DFT results

Cu3Mg2SbO6 (space group R-3c), at 300 K by r2SCAN -> median free path (heat carriers) 65 nm, median speed (heat carriers) 2.9 km/s, median lifetime (heat carriers) 18 ps